DFT results

compound, space group, functional, remark, result
NaTaO₃ (sodium metatantalate), Cmmm, SevenNet-l3i5 (machine-learned potential), -, conventional cell volume (20 atoms) 263.3 Å³; volume per atom 13.16 Å³
S₅Se₅Ti₄Zr, P3m1, rVV10, -, conventional cell volume 326.1 Å³; number of formula units Z 1
Ge₄NiPt₃Te₄, R3, r²SCAN+rVV10, -, conventional cell volume (hexagonal axes) 721.1 Å³; number of atoms in the cell 36
CV2, P-3m1, HSEsol, -, conventional cell volume 30.86 Å³; number of formula units Z 1
vacancy-ordered double perovskite rubidium hexachlorotitanate(IV), -, PET-OMat-S (machine-learned potential), -, conventional cell volume (Z = 4) 1077 Å³
CsIrTe₂, P6₃/mmc, B3LYP, -, conventional cell volume 261.1 Å³; number of atoms in the cell 8
C₄Cl₃CoO₄Sn, R3, r²SCAN+rVV10, -, conventional cell volume (hexagonal axes) 755.4 Å³; number of formula units Z 3
α-tetraphosphorus trisulfide, -, BLYP, it relaxed far from the starting structure, conventional cell volume (Z = 8) 6568 Å³; volume per atom 117.3 Å³
AlGaTe₂, P4/mmm, MS2, -, conventional cell volume (4 atoms) 95.96 Å³
wurtzite InAs, P63mc, r²SCAN+rVV10, -, conventional cell volume 112.5 Å³; number of atoms in the cell 4
AsGaIn₂P₂, P3m1, PET-MAD-S 1.6 (machine-learned potential), -, conventional cell volume (Z = 1) 148.7 Å³
AuIn, Pm-3m, PBEsol, -, conventional cell volume 40.10 Å³; number of atoms in the cell 2
InGa6N3As4, R3m, r2SCAN, -, conventional cell volume (hexagonal axes) 767.6 Å³; number of atoms in the cell 42
MgPbYZn₂, I4̄m2, AM05, -, conventional cell volume 212.1 Å³; number of formula units Z 2; volume per atom 21.21 Å³
VSi23O48, C2, r2SCAN, -, conventional cell volume (Z = 2) 1837 Å³
Cu3Au-type NiPt₃, -, r2SCAN, -, conventional cell volume (Z = 1) 57.20 Å³
LiMnO₄Sn, Imma, PBE, -, conventional cell volume 332.6 Å³; number of formula units Z 4; volume per atom 11.88 Å³
Hf2ZrC3, Immm, PBEsol, -, conventional cell volume 148.6 Å³; number of formula units Z 2
Ba₂HfO₈Pb₄, I4/mmm, PBEsol, -, conventional cell volume (Z = 2) 559.0 Å³; volume per atom 18.63 Å³
MnNi, P4/mmm, rev-vdW-DF2, -, conventional cell volume (2 atoms) 22.78 Å³
Sb3Ga3P2As4, Cm, PBEsol, -, conventional cell volume 562.4 Å³; number of atoms in the cell 24
Mg2Hg2ZnS5, Cm, PBE0+SOC, -, conventional cell volume 463.2 Å³; number of formula units Z 2
CdPb₅SeTe₅, P3m1, HSE06, -, conventional cell volume (12 atoms) 390.2 Å³; volume per atom 32.51 Å³
HNiO₅PRb₂, Cc, r2SCAN, -, conventional cell volume (Z = 4) 640.4 Å³